## Pd₇Ti [I4/mmm, No. 139]
WC results
electronic density of states near the Fermi level (within about 0.2 eV): 0.882 states/eV per atom

## GaCo₃Ge₂ [P6/mmm, No. 191]
MS-B86bl results
electronic density of states near the Fermi level (within about 0.2 eV): 0.644 states/eV per atom
near-EF spin polarization: -62.19 %
maximum site-projected spin moment: 0.328 Bohr magnetons

## In₂Mg₆O [P4/mmm, No. 123]
r²SCAN results
remark: doubtful: the average over energy may be far from the value at the Fermi level itself, and can even change the other way
electronic density of states near the Fermi level (within about 0.2 eV): 0.295 states/eV per atom

## LuNiGa [P-6m2]
HSEsol results
electronic density of states near the Fermi level (within about 0.2 eV): 0.548 states/eV per atom
average band velocity magnitude at EF: 5.559 10⁵ m/s

## InCoSc₂ [P4/mmm, No. 123]
N12 results
electronic density of states near the Fermi level (within about 0.2 eV): 0.516 states/eV per atom
average band velocity magnitude at EF: 3.694 10⁵ m/s
near-EF spin polarization: 3.49 %
maximum site-projected spin moment: 0.879 Bohr magnetons

## Ni₄Ta₃ [I4/mmm, No. 139], -1.6% biaxial strain in the (110) plane
GGA-PBEsol results
electronic density of states near the Fermi level (within about 0.2 eV): 0.512 states/eV per atom
strain energy: 10.02 meV atom⁻¹
avg. in-plane stress (+ = tension): -7.708 GPa

## FeTi2BiO6 [I4mm], on the lattice of ScTi2BiO6
r²SCAN results
electronic density of states near the Fermi level (within about 0.2 eV): 0.256 states/eV per atom
near-EF spin polarization: 84.20 %
maximum site-projected spin moment: 3.621 Bohr magnetons

## BAs [P6₃/mmc, No. 194]
WC results
electronic density of states near the Fermi level (within about 0.2 eV): 0.317 states/eV per atom
average band velocity magnitude at EF: 11.36 10⁵ m/s

## Zn₂PdMo [P4/mmm, No. 123]
HSE results
electronic density of states near the Fermi level (within about 0.2 eV): 0.411 states/eV per atom
average band velocity magnitude at EF: 6.229 10⁵ m/s
G_VRH: 59.94 GPa
E_Hill: 160.6 GPa
C11: 304.4 GPa
C12: 80.54 GPa

## SnTiScN [P6₃mc, No. 186]
HSE results
electronic density of states near the Fermi level (within about 0.2 eV): 0.378 states/eV per atom

## FeTaF6 [Fm-3m]
WC results
electronic density of states near the Fermi level (within about 0.2 eV): 0.595 states/eV per atom
near-EF spin polarization: -100 %
maximum site-projected spin moment: 3.208 Bohr magnetons

## Al₅CuCo [R3m, No. 160], (11-20) face, 5.6 Å film
GGA-PBEsol results
electronic density of states near the Fermi level (within about 0.2 eV): 0.588 states/eV per atom
near-EF spin polarization: -14.77 %
maximum site-projected spin moment: 1.119 Bohr magnetons

## GaNiCoTa [F-43m, No. 216], on the lattice of TaCoNiAl
HSE results
electronic density of states near the Fermi level (within about 0.2 eV): 0.353 states/eV per atom
near-EF spin polarization: -22.84 %
G_VRH: 54.95 GPa
E_Hill: 152.4 GPa
C11: 238.2 GPa
C12: 218.5 GPa

## In2H2IBr3 [P3m1], on the lattice of Sc2H2IBr3
rVV10 results
electronic density of states near the Fermi level (within about 0.2 eV): 0.264 states/eV per atom

## hexagonal Pd₂Si
MS1 results
electronic density of states near the Fermi level (within about 0.2 eV): 0.189 states/eV per atom

## PbHf₃ [Cmcm, No. 63]
r²SCAN results
electronic density of states near the Fermi level (within about 0.2 eV): 0.727 states/eV per atom

## AuIrTi₄ [P4/mmm, No. 123]
GGA-PBEsol results
remark: doubtful: the average over energy may be far from the value at the Fermi level itself, and can even change the other way
electronic density of states near the Fermi level (within about 0.2 eV): 0.499 states/eV per atom

## Ti2CAs [R-3m]
HSE results
electronic density of states near the Fermi level (within about 0.2 eV): 0.442 states/eV per atom
average band velocity magnitude at EF: 4.753 10⁵ m/s

## CrB-type NbB, +2% uniaxial strain along [100]
LDA results
electronic density of states near the Fermi level (within about 0.2 eV): 0.246 states/eV per atom
average band velocity magnitude at EF: 5.720 10⁵ m/s

## YRhAgZn [F-43m]
r²SCAN results
electronic density of states near the Fermi level (within about 0.2 eV): 0.557 states/eV per atom
average band velocity magnitude at EF: 5.723 10⁵ m/s

## L12 Pd₃Ti [Pm-3m, No. 221]
MS1 results
electronic density of states near the Fermi level (within about 0.2 eV): 0.384 states/eV per atom
average band velocity magnitude at EF: 2.568 10⁵ m/s

## Al₂PtTi [P4/mmm, No. 123]
HSE results
electronic density of states near the Fermi level (within about 0.2 eV): 0.266 states/eV per atom
average band velocity magnitude at EF: 5.931 10⁵ m/s

## Nb2W5 [R-3m]
optPBE-vdW results
electronic density of states near the Fermi level (within about 0.2 eV): 0.426 states/eV per atom

## Ti2H [C2/m]
r2SCAN+SOC results
electronic density of states near the Fermi level (within about 0.2 eV): 1.014 states/eV per atom
average band velocity magnitude at EF: 3.564 10⁵ m/s

## VNb₂Ta₂N₅ [P-6m2, No. 187]
TM results
electronic density of states near the Fermi level (within about 0.2 eV): 0.079 states/eV per atom

## HfFeIrGa [F-43m], (110) surface, 8.7 Å film
r²SCAN results
electronic density of states near the Fermi level (within about 0.2 eV): 0.596 states/eV per atom
near-EF spin polarization: -11.49 %
maximum site-projected spin moment: 2.885 Bohr magnetons

## Zr₃C₂N [Immm, No. 71]
r²SCAN results
electronic density of states near the Fermi level (within about 0.2 eV): 0.194 states/eV per atom

## TiHfTe₄ [C2/m, No. 12]
LDA results
electronic density of states near the Fermi level (within about 0.2 eV): 0.397 states/eV per atom

## AsS₂ [P6₃/mmc, No. 194]
rev-vdW-DF2 results
electronic density of states near the Fermi level (within about 0.2 eV): 0.573 states/eV per atom
relative total energy (C2/m phase taken as zero): 330.9 meV atom⁻¹

## AlMgCu₆ [Fm-3m, No. 225], on the lattice of Pt6MgAl
HISS+SOC results
electronic density of states near the Fermi level (within about 0.2 eV): 0.244 states/eV per atom

## beta-Cr₂N, +1% uniaxial strain along [1-100]
r2SCAN-L results
electronic density of states near the Fermi level (within about 0.2 eV): 1.093 states/eV per atom
strain energy: 0.611 meV atom⁻¹
uniaxial stress (+ tensile, − compressive): 3.210 GPa

## GaIrLaSi [Cmcm, No. 63]
rev-vdW-DF2 results
electronic density of states near the Fermi level (within about 0.2 eV): 0.664 states/eV per atom